{"compound": "Pd3Sn(100) [Pm-3m] grown on AuSn(10-10) [P63/mmc]", "method": "r2SCAN+rVV10", "work of separation [J/m²]": 2.59, "shortest distance across [Å]": 2.56, "contact potential [eV]": 0.659}
{"compound": "Ag2SiSe3", "space_group": "Cmc21", "system": "Pd on Si's site", "method": "the study of a defect (r2SCAN+rVV10, along one configuration coordinate)", "width of the defect's emission band at half its height, at 300 K [eV]": 0.29, "defect's Huang-Rhys factor": 22.2}
{"compound": "melilite-type Sr2MgSi2O7", "method": "DFT-r2SCAN", "percent change of axes for 1 percent of volume (a)": 0.31, "percent change of axes for 1 percent of volume (c)": 0.39}
{"compound": "CaCuMg30O32", "space_group": "P4/mmm", "system": "at 600 K", "method": "DFT-r2SCAN", "cubic forces at classical thermal displacements percent of harmonic": 18, "four phonon percent of heat carrying phonons scattering": 8}
{"compound": "In7As3Sb4", "space_group": "Cm", "system": "neutral In vacancy (site 6 of 7), 42-atom cell, from the pure elements", "method": "DFT-PBEsol", "defect formation energy [eV]": 1.8}
{"compound": "monoclinic CoAu5Zn6", "space_group": "C2/m, No. 12", "method": "DFT-r2SCAN", "mean Bader charge (Co) [e]": 0.10, "mean Bader charge (Au) [e]": -0.67, "mean Bader charge (Zn) [e]": 0.54}
{"compound": "orthorhombic MgIr3", "space_group": "Imm2, No. 44", "method": "DFT-r2SCAN", "volume [Å³ per atom]": 14}
{"compound": "hexagonal Ti5NbSn3", "space_group": "P63/mcm, No. 193", "method": "DFT-r2SCAN", "field gradient Vzz (Nb) [×10²¹ V/m²]": -5.28, "field gradient's asymmetry (Nb)": 0.00, "quadrupole coupling size (Nb) [MHz]": 40.9, "highest NQR line (Nb) [MHz]": 6.81, "field gradient Vzz (Sn) [×10²¹ V/m²]": 3.32, "field gradient's asymmetry (Sn)": 0.23}
{"compound": "hexagonal Ra5Al5Pb", "space_group": "P-6m2, No. 187", "method": "DFT-r2SCAN", "field gradient Vzz (Pb) [×10²¹ V/m²]": -5.07, "field gradient's asymmetry (Pb)": 0.00}
{"compound": "Sc2SeS", "space_group": "R-3m", "method": "DFT-HSE06", "lowest optical phonon at the zone centre (negative if imaginary) [cm⁻¹]": 162.8}
{"compound": "3C-GaP", "system": "pair made of Te at the P position and N at the P position (Te_P–N_P)", "method": "DFT-r2SCAN", "remark": "the host may rearrange around N_P–Te_P(-1)", "transition level above valence band (+1/-1) [eV]": 1.57}
{"compound": "tetragonal Zr3Mn2Pd", "space_group": "P4/mmm, No. 123", "method": "SevenNet-0 (machine-learned potential)", "elastic constant C44 [GPa]": 40.41, "Poisson's ratio (Hill average)": 0.399, "longitudinal speed of sound in a polycrystal [km/s]": 5.350, "transverse speed of sound in a polycrystal [km/s]": 2.196, "elastic Debye temperature [K]": 287.4}